At the r²SCAN+rVV10 level, monoclinic TaCo3CuAs4 (space group Pm) shows a unit-cell volume (Z = 1) of 133.5 Å³ and a volume per atom of 14.83 Å³.
According to PBE, orthorhombic Mg2SnS3 (space group Immm) has a unit cell volume (12 atoms) of 246.3 Å³.
At the r2SCAN level, OsBeSi (space group I4mm) shows a unit cell volume of 67.74 Å³, a number of atoms in the cell of 6 and a volume per atom of 11.29 Å³.
According to r2SCAN, trigonal LaYO2Se (space group P3m1) has a unit cell volume (Z = 1) of 95.30 Å³ and a volume per atom of 19.06 Å³.
At the PBE level, monoclinic Pb2GeSi5 (space group Cm) shows a volume of the conventional unit cell (16 atoms) of 406.1 Å³.
At the PBEsol level, tetragonal SrPt2ZnGa (space group I-4m2) shows a unit cell volume of 194.8 Å³, a number of formula units Z of 2 and a volume per atom of 19.48 Å³.
According to PET-OMat-S (machine-learned potential), trigonal Ag2Au (space group P-3m1) has a volume of the unit cell of 53.47 Å³, a number of formula units Z of 1 and a volume per atom of 17.82 Å³.
At the r2SCAN level, orthorhombic Zr2V2O9 (space group Cmce) shows a conventional cell volume (52 atoms) of 761.8 Å³.
At the r2SCAN level, orthorhombic Hf2Cu2Ga3 (space group Cmcm) shows a volume of the conventional unit cell (Z = 4) of 445.5 Å³.
At the r²SCAN+rVV10 level, C11H8BrN3O3 (space group P21) shows a cell volume of 556.4 Å³ and a number of formula units Z of 2.
According to HSE06+D3(BJ), Tl2Ga2STe3 (space group P3m1) has a cell volume V of 237.5 Å³, a number of formula units Z of 1 and a volume per atom of 29.68 Å³.
At the r2SCAN level, NiAl5 (space group I4/mcm) shows a volume of the conventional unit cell of 371.3 Å³ and a number of atoms in the cell of 24.
At the PBEsol level, monoclinic Ta2VC3 (space group C2/c) shows a conventional cell volume of 248.3 Å³, a number of atoms in the cell of 24 and a volume per atom of 10.35 Å³.
According to MACE-MPA-0 (machine-learned potential), SnSe2 (space group Pa-3) has a unit cell volume (Z = 4) of 363.4 Å³.
At the PBEsol level, Cu3Au-type TiIr3 shows a unit cell volume of 56.38 Å³ and a number of formula units Z of 1.
According to PBE, NbAl2 (space group P6/mmm) has a unit cell volume (3 atoms) of 49.17 Å³ and a volume per atom of 16.39 Å³.